Crystal, Symmetry, Case, Functional, Remark, Result
NbMo, "Cmmm, No. 65", -, PBEsol, -, minimum optical phonon frequency ω_min at the Γ point (imaginary modes negative) 196.2 cm-1; directionally averaged linear coefficient of thermal expansion (CTE) at 300 K 5.667 ppm/K; average Grüneisen parameter at 300 K 1.636; C_p at 300 K 47.68 J/(mol K); S_298.15 58.54 J/(mol K)
Pt4Cu5Al, P-1, -, r2SCAN, -, energy above the convex hull 29 meV per atom; cohesive energy of the solid 4.96 eV atom⁻¹; density of states at the Fermi energy 0.34 per eV per atom; unrenormalised electronic heat capacity coefficient 7.9 mJ/(mol K²); D_calc 14.12 g/cm^3; spin-orbit-corrected formation energy per atom -0.359 eV atom⁻¹
La12Cu5In, "Immm, No. 71", -, r2SCAN, -, energy above the convex hull 29 meV per atom; cohesive energy of the solid 3.99 eV atom⁻¹; density of states at the Fermi energy 1.04 per eV per atom; unrenormalised electronic heat capacity coefficient 44.3 mJ/(mol K²); D_calc 6.45 g/cm^3
Zn2In2F7, "C2/m, No. 12", -, r2SCAN, -, energy above the convex hull 102 meV per atom; cohesive energy of the solid 3.60 eV atom⁻¹; density of states at the Fermi energy 0.16 per eV per atom; unrenormalised electronic heat capacity coefficient 4.2 mJ/(mol K²); D_calc 5.54 g/cm^3
AgAl with Pb on 2 of 10 Al sites, -, -, r2SCAN, it fails the test of stability, ΔV/V on formation from the elements 3.13 %; formation energy 0.0666 eV/atom; formation energy relative to competing phases 0.086 eV/atom
K3B6O10Cl, "R3m, No. 160", -, r2SCAN, -, heat capacity C_v at 50 K 66 J/(mol K); heat capacity C_v at 100 K 134 J/(mol K); heat capacity C_v at 200 K 222 J/(mol K); heat capacity C_v at 298 K 288 J/(mol K); heat capacity C_v at 600 K 406 J/(mol K); heat capacity C_v at 1000 K 460 J/(mol K)
V2Se3(010), "Cm, No. 8", 15.5 Å thick, PBEsol+DMFT, -, Sommerfeld coefficient γ 14.330 mJ/(mol K²)
V4SiTe4S4, F-43m, -, r2SCAN, -, heat capacity C_v at 50 K 83 J/(mol K); heat capacity C_v at 100 K 177 J/(mol K); heat capacity C_v at 200 K 264 J/(mol K); heat capacity C_v at 298 K 294 J/(mol K); heat capacity C_v at 600 K 316 J/(mol K); heat capacity C_v at 1000 K 321 J/(mol K)